First-principles data

Task: estimate the r²SCAN result for ZnNiRh4 (C2/m).
Answer: unit cell volume 157.8 Å³ and number of formula units Z 2

Q: What does HSE03 give for Ni2TaB4 (Immm)?
A: The unit cell volume (14 atoms) is 119.6 Å³.

Q: What does r2SCAN+rVV10 give for KAlSe2 (I-42d)?
A: The unit cell volume (Z = 4) is 447.6 Å³ and the volume per atom is 27.97 Å³.

Task: estimate the r2SCAN+rVV10 result for BiBaO2I (Cmcm).
Answer: cell volume (20 atoms) 496.2 Å³

Q: What does r²SCAN give for In3Pd4Mg2 (P-3m1)?
A: The cell volume V is 157.0 Å³ and the number of atoms in the cell is 9.

Task: estimate the HISS result for MgTi (P4/nmm).
Answer: conventional cell volume 77.37 Å³ and number of formula units Z 2

Task: estimate the r2SCAN+rVV10 result for GeH4 (R-3m).
Answer: volume of the conventional unit cell (hexagonal axes) 272.1 Å³ and number of formula units Z 6

Q: What does GGA-PBEsol give for TiMo2Si3 (Amm2)?
A: The cell volume is 168.2 Å³, the number of atoms in the cell is 12 and the volume per atom is 14.02 Å³.

Q: What does GGA-PBEsol give for TaZrVN3 (P3)?
A: The volume of the unit cell is 131.2 Å³, the number of formula units Z is 2 and the volume per atom is 10.93 Å³.

Task: estimate the r²SCAN result for Na3BiO4 (P2/c).
Answer: volume of the unit cell (16 atoms) 207.2 Å³ and volume per atom 12.95 Å³

Task: estimate the r²SCAN result for Lu6Zr13N20 (I4/m).
Answer: volume of the conventional unit cell (78 atoms) 981.2 Å³

Q: What does r²SCAN give for MnP-type iron monoarsenide?
A: The unit cell volume is 111.9 Å³ and the number of atoms in the cell is 8.